DFT results

Calculations on CeAgSn (space group #186) with r²SCAN (remark: metallic, and in good metals electrons carry most of the heat) yield a B/G ratio of 1.66, a longitudinal acoustic velocity of 3.93 km/s, a transverse elastic wave velocity v_t of 2.27 km/s, an average sound speed v_avg of 2.52 km/s, a Debye temperature θ_D of 254 K and a minimum lattice thermal conductivity of 0.54 W/(m K). With r²SCAN, we obtain for Gd2Re3Si5 (space group P4/mnc) a N(E_F) with SOC of 0.37 per eV per atom. Calculations on the (011) surface of orthorhombic Fe3B (space group Pnma) with r²SCAN yield a surface energy of 2.60 J/m^2. With r2SCAN+U+rVV10, we obtain for NiMo2Cl8 (space group #12) an average volume per atom of 23.0 Å³/atom. Calculations on Pd8Au (space group I4/mmm) with r²SCAN yield a Pd 4d PDOS per atom integrated over occupied states of 9.3, an occupied Pd 4d band centre relative to E_F of -2.44 eV, an Au 5d PDOS per atom integrated over occupied states of 9.7 and an occupied Au 5d band centre relative to E_F of -4.11 eV. With r²SCAN, we obtain for YbCo3P2 (space group Pmmn) a magnitude of the Yb spin magnetic moment with spin-orbit coupling of 0.16 μB and a total spin magnetization with SOC of 0.74 μB per formula unit. With r²SCAN, we obtain for Li4Ta3TeO12 (space group #1) an average volume per atom of 10.6 Å³/atom. With r2SCAN with HSE06 band edges, we obtain for an oxygen vacancy (V_O) in Ba2CaC6O6N6 (space group #148) (remark: further charges may be stable) an E(+2/+1) - E_VBM of 0.87 eV, an E_CBM - E(+2/+1) of 5.16 eV, an E(+1/0) - E_VBM of 2.27 eV, an E_CBM - E(+1/0) of 3.76 eV, an E(0/-1) - E_VBM of 5.30 eV and an E_CBM - E(0/-1) of 0.73 eV.